DFT results

Mg5CaCl12 (C2/m) by r²SCAN+rVV10 -> nearest-neighbour bond length d(Mg–Cl) 2.50 Å, nearest-neighbour bond length d(Ca–Cl) 2.69 Å
Heusler GaFeCo2 by PBE+D3 -> μ_spin(Co) 1.21 μB, μ_spin(Fe) 2.75 μB
Tc2MoHf (Fm-3m) by r2SCAN -> density 12.24 g cm⁻³, ΔE vs. competing phases -12 meV/atom, cohesive energy Ec 6.45 eV per atom, density of states at the Fermi energy 0.35 per eV per atom
In2Au2Co (P3m1) by PET-OMat-S (machine-learned potential) -> elastic tensor component C44 32.89 GPa, ν_VRH 0.381, longitudinal wave velocity of the polycrystalline aggregate 3.152 km s⁻¹, speed of sound (shear waves, polycrystal) 1.384 km s⁻¹, Debye temperature derived from elastic moduli 172.4 K
WMo3O12 (Cm), +3% biaxial strain in the (001) plane by G0W0+BSE -> lowest direct exciton binding energy 0.877 eV, index of refraction n at a wavelength of 589 nm accounting for electron-hole attraction 2.314
HfTl2Se3 (P2_1/m), Se_i center by r²SCAN+rVV10 with HSE06 band edges (remark: further charges may be stable) -> (2-/0) charge transition level above the VBM 0.69 eV, (2-/0) charge transition level below the CBM 0.34 eV
Ac2GeTe (R-3m) by r²SCAN+rVV10 -> nearest-neighbour bond length d(Ac–Ge) 3.20 Å, nearest-neighbour bond length d(Ac–Te) 3.45 Å
Co3S4 (C2/m) by r²SCAN shifted to the HSE06 gap -> theoretical absorption threshold measured from the band-gap energy 0.11 eV, lowest photon energy with direct absorption coefficient α_dir ≥ 10 μm⁻¹ 1.46 eV, direct-transition absorption coefficient α(589 nm) 52 per μm, ideal PCE at 0.5 μm absorber thickness (direct transitions only) 29.4 %
BaTe (Pm-3m) by r²SCAN+rVV10 -> E above hull 140 meV/atom, cohesive energy Ec 4.34 eV per atom, density 5.89 g cm⁻³, E_form (SOC) -1.967 eV per atom [measured: BaTe (Fm-3m): cohesive energy = 707 kJ/mol (heats of formation); BaTe (NaCl type (B1), Fm-3m): formation enthalpy = -266 kJ/mol (298 K); BaTe (phase not stated): density = 5.13 g/cm³ (cubic)]
KCoPO4·H2O (Pc) by r²SCAN+U -> E above hull 1 meV/atom, density 3.18 g cm⁻³
Ba4SeS3 (Cmmm), S on Se's site by r²SCAN+rVV10 with HSE06 band edges (remark: Its formation energy is below zero at every Fermi level, so either the crystal takes up this defect in bulk, or a competing phase that would limit it isn't listed) -> (0/+) charge transition level above the VBM 0.10 eV, (0/+) charge transition level below the CBM 2.89 eV
V2FeS4 (C2/m) by r2SCAN -> Drude plasma energy ħΩ_p 0.78 eV, rms Fermi velocity ⟨v_F²⟩^(1/2) 1.75 ×10⁵ m/s, ρλ 156 ×10⁻¹⁶ Ω m², min. plasma freq. 0.39 eV, max. plasma freq. 1.18 eV, product of bulk resistivity and mean free path (ρ0λ) along the optimal axis 73.4 ×10⁻¹⁶ Ω m²
Ga3Zn3Ta (R-3m) by r2SCAN -> wavelength of the dip in R(λ) 660 nm, reflectance at the dip 39 %
IrMn2Hf3 (P4/mmm), (110) slab, 8.9 Å film by r2SCAN -> average DOS within approximately ±0.2 eV of the Fermi level 0.572 states/eV per atom, spin polarization near the Fermi level -52.19 %, maximum spin magnetic moment on a single atom 3.349 μB
rutile SnO2, O_i center by DD-RSH-CAM -> (+/2+) charge transition level above the VBM 1.42 eV, (+/2+) charge transition level below the CBM 2.71 eV, (0/+) charge transition level above the VBM 1.48 eV, (0/+) charge transition level below the CBM 2.65 eV
BiAl0.75Sc0.25O3/PbTiO3 on BiAl0.75Sc0.25O3(001) by a dielectric-dependent hybrid + SOC -> valence band lineup (BiAl0.75Sc0.25O3 measured from PbTiO3) -0.267 eV, theoretical energy gap of BiAl0.75Sc0.25O3 3.084 eV, theoretical energy gap of PbTiO3 2.242 eV
ZrHf3S5Te3 (P3m1), neutral Te_S center (site 1 of 5), 48-atom cell by r²SCAN+D3(BJ) -> mean radial shift ⟨Δr⟩ of the defect's first neighbours (negative if inward) 0.104 Å, max. displacement of host atoms 0.138 Å
C21H23NO5S (P1) by r²SCAN+rVV10 shifted to the HSE06 gap -> refractive index at 589 nm in a direction 48° from the b axis 1.69, refractive index at 589 nm in a direction 42° from the b axis 1.74, index of refraction at 589 nm along a principal axis tilted 41° from a 1.82
GaZn3Ag12 (P4/mmm) by r2SCAN -> N(EF) 0.27 per eV per atom
CuAl(001) on a CsH(100) substrate by r²SCAN+rVV10 with HSE06 band edges (remark: this method failed a lab check: a barrier's change between two metals on one substrate) -> barrier height ΦBn 0.88 eV, barrier height ΦBp 2.34 eV
half-Heusler CoTiSb, Te_Sb center, in the growth that favours it most by r²SCAN with HSE06 band edges (remark: further charges may be stable) -> charge-state +1 formation energy (EF at the VB maximum) -1.02 eV, charge-state 0 formation energy (EF at the VB maximum) 0.36 eV
SnFeSbO6 (P4_2nm), at 600 K by r²SCAN+U -> median MFP of heat-carrying phonons 34 nm, κ-weighted median phonon speed 3.7 km s⁻¹, median relaxation time τ of the heat carriers 7.6 ps
V3P2O8 (P2_1/c) by r²SCAN+U -> mean atomic volume 12.9 Å^3/atom
Ti3P (P42/n), (111) surface by r2SCAN -> E_vac − EF 3.76 eV